Computed values

rhombohedral SnGe7Te8 (space group R3m), hole self-trapping
functional: r2SCAN+rVV10
remark: no self-trapped carrier was found
self-trapping energy EST: 0.00 eV

FeIr5Al4 (space group P4/mmm)
functional: r2SCAN meta-GGA
bare Drude plasma energy: 3.82 eV
lowest principal unscreened plasma frequency: 2.87 eV
solar absorptance of an opaque sample: 48 %
luminous transmittance T_lum for a 10 nm thin film: 27 %
width of the hyperbolic frequency range: 0.00 eV
avg. Im ε_inter for λ from 800 to 2500 nm: 27

C11H17NO4 (space group Cc)
functional: r2SCAN+rVV10 shifted to the HSE06 gap
index of refraction at 589 nm for light polarized 41° from the c-axis: 1.52
refractive index at 589 nm for light polarized along b: 1.61
real part of the refractive index at 589 nm with the electric field 42° off the a axis: 1.63

hexagonal TaHfCAs (space group P6_3mc)
functional: r2SCAN meta-GGA
Ta NQCC (absolute value): 428 MHz
highest nuclear quadrupole resonance frequency of tantalum: 91.7 MHz
electric field gradient Vzz at C: 0.08 ×10²¹ V/m²
η of the EFG at C: 0.00
electric field gradient Vzz at As: -2.27 ×10²¹ V/m²
η of the EFG at As: 0.00

orthorhombic Ni2MgLa2 (space group Cmmm)
functional: r2SCAN meta-GGA
interband contribution to ε2 at 0.5 eV: 53
interband contribution to ε2 at 0.75 eV: 47
interband contribution to ε2 at 1 eV: 32
interband contribution to ε2 at 1.25 eV: 28
interband contribution to ε2 at 1.5 eV: 29
interband contribution to ε2 at 2 eV: 17

hexagonal silicon dioxide (space group P6_322)
functional: GW (G0W0 from r2SCAN)
calculated bandgap: 9.44 eV
experiment: SiO2 (amorphous): band gap = 8.8 eV (photoconductivity threshold taken as the gap)

RbIn4I5 (space group I4/m), +2.25% biaxial strain in the (001) plane
functional: r2SCAN+rVV10
strain energy per atom: 5.535 meV/atom
mean in-plane stress (negative in compression): 0.865 GPa

cubic AuFe4Zr (space group F-43m)
functional: r2SCAN meta-GGA
formation energy from the elements: -0.15 eV atom⁻¹